r²SCAN gives Na3AuS2 (R-3c) (at T = 300 K) a 100 × F_cubic/F_harmonic at classical thermal displacements of 25, a 4ph percentage of the scattering rate of heat-carrying modes of 8 and a wave-like tunneling share of κ_L in percent of 11. r²SCAN predicts that Sc2In4O9 (P-3c1) (at 600 K) has a 100 × F_cubic/F_harmonic at classical thermal displacements of 23, a 4ph percentage of the scattering rate of heat-carrying modes of 9 and a wave-like tunneling share of κ_L in percent of 14. r²SCAN predicts that BaMg3(CO3)4 (R32) (at 600 K) has a 100 × F_cubic/F_harmonic at classical thermal displacements of 18, a 4ph percentage of the scattering rate of heat-carrying modes of 40 and a wave-like tunneling share of κ_L in percent of 47. r²SCAN gives Ga3AlN4 (P-43m) (at 300 K) a 100 × F_cubic/F_harmonic at classical thermal displacements of 13, a 4ph percentage of the scattering rate of heat-carrying modes of 3 and a wave-like tunneling share of κ_L in percent of 1. r²SCAN gives cubic antiperovskite Mg3SbN (at T = 300 K) a 100 × F_cubic/F_harmonic at classical thermal displacements of 14, a 4ph percentage of the scattering rate of heat-carrying modes of 10 and a wave-like tunneling share of κ_L in percent of 3. r²SCAN predicts that BeAs2 (P21/c) (at T = 300 K) has a 100 × F_cubic/F_harmonic at classical thermal displacements of 14, a 4ph percentage of the scattering rate of heat-carrying modes of 6 and a wave-like tunneling share of κ_L in percent of 0.00. r²SCAN gives Rb2Sn(IO3)6 (R-3) (at T = 300 K) a 100 × F_cubic/F_harmonic at classical thermal displacements of 16, a 4ph percentage of the scattering rate of heat-carrying modes of 10 and a wave-like tunneling share of κ_L in percent of 25. r2SCAN+rVV10 predicts that koettigite (Zn3(AsO4)2·8H2O) (at T = 300 K) has a 100 × F_cubic/F_harmonic at classical thermal displacements of 18.